ScCo2Si2 in I4/mmm | r2SCAN meta-GGA | phonon energy below which half of the resistivity at 77 K lies: 20 meV
ZrIrSi in Pnma | r2SCAN meta-GGA | phonon energy below which half of the resistivity at 77 K lies: 13 meV
TbOsGa3 in Pm-3m | r2SCAN meta-GGA | phonon energy below which half of the resistivity at 77 K lies: 12 meV
NdRh3C in Pm-3m | r2SCAN meta-GGA | phonon energy below which half of the resistivity at 77 K lies: 14 meV
Hf2ZrN2 in R-3m | r2SCAN meta-GGA | phonon energy below which half of the resistivity at 77 K lies: 16 meV
ordered Hf0.25Zr0.75C in Pm-3m | r2SCAN meta-GGA | phonon energy below which half of the resistivity at 77 K lies: 21 meV
ThPd2Si2 in I4/mmm | r2SCAN meta-GGA | phonon energy below which half of the resistivity at 77 K lies: 12 meV
Nb2VC2 in C2/m | r2SCAN meta-GGA | phonon energy below which half of the resistivity at 77 K lies: 22 meV